Simulation summary

When hexagonal Mg3Ru2Ga3 [#189] is calculated with r2SCAN meta-GGA, the mean Bader atomic volume of magnesium is 7.6 Å^3, the mean Bader atomic volume of ruthenium is 21.5 Å^3 and the mean Bader atomic volume of gallium is 20.3 Å^3.